First-principles data

orthorhombic iron antimonate (space group Cmmm) | r²SCAN | volume of the unit cell (Z = 2): 133.5 Å³
monoclinic RbBS₃ (space group P2₁/c) | HSE | volume of the unit cell: 490.8 Å³ | number of formula units Z: 4
trigonal TlCdCrCl₆ (space group P312) | HSE | volume of the unit cell: 265.6 Å³ | number of atoms in the cell: 9
rhombohedral SrMgS₂O₈ (space group R3̄) | SevenNet-0 (machine-learned potential) | volume of the unit cell (hexagonal axes, Z = 3): 441.5 Å³
monoclinic RbTlPbS₂ (space group P2₁/m) | r2SCAN+rVV10 | volume of the unit cell (Z = 2): 306.9 Å³
rhombohedral calcium selenite (space group R3c) | r2SCAN+U | volume of the unit cell (hexagonal axes, Z = 6): 438.6 Å³
rhombohedral sodium lutetium sulfide (space group R3̄m) | PET-OMAD-S (machine-learned potential) | volume of the unit cell (hexagonal axes): 254.8 Å³ | number of atoms in the cell: 12 | volume per atom: 21.23 Å³
La6Ge2SeS3 (space group C2) | PET-OMAD-S (machine-learned potential) | volume of the unit cell: 646.8 Å³ | number of formula units Z: 2
sphalerite zinc selenide | PBE+D3(BJ) | volume of the unit cell (8 atoms): 180.9 Å³
orthorhombic ZrSPo (space group Pnma) | r2SCAN+D3(BJ) | volume of the unit cell (12 atoms): 340.3 Å³
trigonal KPt₂S₃ (space group P3̄m1) | r2SCAN+rVV10 | volume of the unit cell (12 atoms): 272.0 Å³ | volume per atom: 22.67 Å³
orthorhombic ThMnSi₂ (space group Cmcm) | r²SCAN | volume of the unit cell (16 atoms): 295.2 Å³
BaCu2SiTe3Se (space group Cm) | GGA-PBEsol | volume of the unit cell: 426.0 Å³ | number of formula units Z: 2
P2H4S2 (space group C2/c) | r2SCAN+D4 | volume of the unit cell: 564.5 Å³ | number of atoms in the cell: 32
tetragonal LaScS₂ (space group P4/mmm) | SOGGA11 | volume of the unit cell (4 atoms): 85.15 Å³
Al3GaN2AsSb (space group Pmm2) | GGA-PBEsol | volume of the unit cell (Z = 1): 141.9 Å³